Calculated properties

According to DFT-r2SCAN, MgNiIr4Ga2 [P4/mmm, #123] has an E_f of -0.38 eV/atom.
At the PET-OMat-S (machine-learned potential) level, YAl2S3 [P-3m1, #164] shows a single-crystal elastic constant C44 of 54.34 GPa, a Poisson's ratio (Voigt–Reuss–Hill average) of 0.238, a polycrystalline longitudinal sound velocity of 5.796 km/s, a polycrystalline transverse sound velocity of 3.399 km/s and a Debye temperature from elastic constants of 426.4 K.
According to DFT-PBEsol, Rb2HCl [P4/mmm] has a volume per atom of 32.2 Å³/atom.
At the DFT-HSE06 level, a germanium dopant on an antimony site (GeSb) in Nb2Ir2GaSb [I-42d, #122] shows an acceptor level (0/−1) above E_v of 0.00 eV and an acceptor level (0/−1) below E_c of 0.97 eV.
According to r2SCAN+U, KGeWO5 [C2/c, #15] has a maximum local spin magnetic moment μ_spin within a sphere of 0.44 μ_B and a min E(other magnetic orders) − min E(altermagnetic orders) of -15 meV per magnetic atom.
As measured, PbWO4 (I41/a) has a formation enthalpy of -1122 kJ/mol (298 K). At the r2SCAN+U level, raspite (PbWO4) [P21/c] shows an E_f of -2.02 eV/atom.
According to DFT-PBEsol, LaPdAg2 [R3m, #160] has a volume per atom of 21.6 Å³/atom.
According to DFT-r2SCAN, NaIn5S8 [F-43m, #216] has a distance to the convex hull of 21 meV atom⁻¹, a cohesion energy of 3.46 eV/atom and a density of 4.30 g/cm3.
At the DFT-HSE06 level, a (20-1) slab of BiIn2GaS6 [P21/m, #11] (S-terminated, with BiS beneath, from the bulk band edges) shows a surface ionization potential (IP) of 6.59 eV.
According to DFT-r2SCAN, Mn3Al [I4/mmm, #139] has an incompressibility of 100 GPa.
According to DFT-r2SCAN, a neutral vacancy on the zirconium sublattice (VZr) in ScZr2ZnN [P4/mmm, #123] (supercell size: 30 atoms) has a DOS within ~0.4 eV of E_F of 0.521 states/eV per atom.
At the MACE-MPA-0 (machine-learned potential) level, Y6C3Se2S [C2/m] (at 1.5 GPa) shows a lowest zone-centre optic mode frequency (negative when imaginary) of 114.7 cm^-1.